First-principles data

inverse spinel MgFe2O4 [Imma, no. 74] by BEEF-vdW (remark: in the model cell's axes, which needn't be the real crystal's) -> elastic stiffness constant C11 251 GPa, elastic stiffness constant C12 87.2 GPa, elastic stiffness constant C13 110 GPa, elastic stiffness constant C33 233 GPa, elastic stiffness constant C44 87.3 GPa, elastic stiffness constant C66 54.6 GPa
LiLaNiSi [F-43m] by DFT (r2SCAN) (remark: doubtful: the cell is unstable against strain in DFT) -> elastic stiffness constant C11 165.2 GPa, elastic stiffness constant C12 46.26 GPa, elastic stiffness constant C44 -48.17 GPa
tetragonal Zr3CoZn2 [P4/mmm, no. 123] by PET-OMat-S (machine-learned potential) (remark: not the ground state) -> elastic stiffness constant C11 149.4 GPa, elastic stiffness constant C12 89.10 GPa, elastic stiffness constant C13 95.71 GPa, elastic stiffness constant C33 134.2 GPa, elastic stiffness constant C44 -5.29 GPa
tetragonal Au3InSb2 [I4/mmm, no. 139] by PET-MAD-S 1.6 (machine-learned potential) -> elastic stiffness constant C11 88.36 GPa, elastic stiffness constant C12 85.58 GPa, elastic stiffness constant C13 47.20 GPa, elastic stiffness constant C33 58.91 GPa, elastic stiffness constant C44 -2.47 GPa